Calculated properties

r2SCAN+D4 predicts that P₃N₃Cl₈ in P1, no. 1 has a theoretical E_gap of 3.45 eV.